First-principles data

As measured, YbP (Fm-3m) has an ordered moment of 0.79 μB (for Yb). RPBE gives rock-salt ytterbium monophosphide an Yb spin moment of 0.00 μB.